Crystal	Symmetry	Method	Share of the equilibrium shape on {001} [%]
CuHg₂GaSe₄	I-42m	r2SCAN+rVV10	20.3